Simulation summary

PET-MAD-S 1.6 (machine-learned potential) gives trigonal Ti$_{3}$TaTl$_{2}$C$_{2}$ [P3m1, #156] a unit cell volume (8 atoms) of 123.4 Å³.
GGA-PBEsol predicts that orthorhombic Mg$_{3}$ZnS$_{2}$Se$_{2}$ [Fmm2, #42] has a conventional cell volume of 747.8 Å³ and a number of formula units Z of 4.
GGA-PBE gives tetragonal Mn$_{2}$Fe$_{7}$Pt$_{3}$Si$_{8}$ [P4/mmm, #123] a cell volume (Z = 1) of 238.8 Å³ and a volume per atom of 11.94 Å³.
r²SCAN+U gives PtCrSbO6 [P42nm] a volume of the conventional unit cell of 195.1 Å³ and a number of formula units Z of 2.
PET-OMat-S (machine-learned potential) gives tetragonal Ni$_{5}$CuAl$_{4}$ [P4/mmm, #123] a cell volume V of 118.5 Å³ and a number of formula units Z of 1.
MACE-MPA-0 (machine-learned potential) predicts that trigonal Ti$_{3}$MoAl$_{2}$ [P$\bar{3}$m1, #164] has a conventional cell volume (6 atoms) of 95.00 Å³.
r²SCAN gives orthorhombic ZrZnPbAl [Pmmm, #47] a volume of the unit cell of 78.33 Å³, a number of formula units Z of 1 and a volume per atom of 19.58 Å³.
r²SCAN+rVV10 predicts that orthorhombic Pd$_{5}$As$_{3}$ [Pmc2$_{1}$, #26] has a conventional cell volume (Z = 2) of 259.0 Å³.
r²SCAN gives monoclinic HfTiN$_{2}$ [C2/m, #12] a unit-cell volume of 170.3 Å³ and a number of formula units Z of 4.
GGA-PBEsol gives chalcopyrite AgInSe2 [I-42d] a unit cell volume of 436.6 Å³, a number of formula units Z of 4 and a volume per atom of 27.29 Å³.
GGA-PBE predicts that NaCl-type thulium nitride has a volume of the unit cell (Z = 4) of 112.4 Å³ and a volume per atom of 14.05 Å³.
PBEsol+D3(BJ) predicts that delta-AuSn [P63/mmc] has a cell volume (4 atoms) of 87.00 Å³.
optB88-vdW gives rhombohedral Co$_{3}$Sn$_{2}$S$_{2}$ [R$\bar{3}$m, #166] a unit cell volume (hexagonal axes, Z = 3) of 332.4 Å³ and a volume per atom of 15.83 Å³.
LDA predicts that 2H-WSe2 [P63/mmc] has a volume of the unit cell (Z = 2) of 116.8 Å³ and a volume per atom of 19.47 Å³.
r²SCAN gives tetragonal CaCu$_{2}$Al$_{2}$ [I4/mmm, #139] a cell volume V (Z = 2) of 177.0 Å³.
r²SCAN+rVV10 predicts that Cs3NiO4 [I-42m] has a volume of the conventional unit cell of 373.1 Å³ and a number of atoms in the cell of 16.
HSE gives rhombohedral B$_{4}$Al$_{3}$NP$_{6}$ [R3m, #160] a unit-cell volume (hexagonal axes, Z = 3) of 580.0 Å³.
GGA-PBEsol gives half-Heusler TiNiGe a unit-cell volume of 174.8 Å³ and a number of atoms in the cell of 12.
r²SCAN+D4 predicts that Bi2S3 [R-3m] has a volume of the unit cell (hexagonal axes) of 394.7 Å³ and a number of atoms in the cell of 15.
r²SCAN predicts that orthorhombic CdNbVO$_{6}$ [Amm2, #38] has a volume of the conventional unit cell of 336.3 Å³ and a number of atoms in the cell of 18.
r²SCAN gives hexagonal VNbCN [P$\bar{6}$m2, #187] a volume of the conventional unit cell (4 atoms) of 46.45 Å³.
r²SCAN gives MoRuAu [I4mm] a cell volume V of 94.17 Å³, a number of formula units Z of 2 and a volume per atom of 15.69 Å³.
GGA-PBEsol predicts that monoclinic Ag$_{4}$Zn$_{2}$TiGeTe$_{8}$ [C2, #5] has a unit cell volume (32 atoms) of 942.5 Å³.
MACE-MPA-0 (machine-learned potential) gives cubic BaSrHfRuO$_{6}$ [F$\bar{4}$3m, #216] a conventional cell volume of 549.2 Å³, a number of atoms in the cell of 40 and a volume per atom of 13.73 Å³.